First-principles data

Rb3Ag4Br9 (R-3m)
functional: r2SCAN+rVV10
unscreened plasma frequency: 1.48 eV
RMS Fermi velocity: 3.35 ×10⁵ m/s
ρ·λ: 76.7 ×10⁻¹⁶ Ω m²
min. plasma freq.: 0.65 eV
plasma frequency along the direction where it is highest: 1.76 eV
electrical resistivity times electron mean free path (ρ·λ) for transport along the best axis: 54.9 ×10⁻¹⁶ Ω m²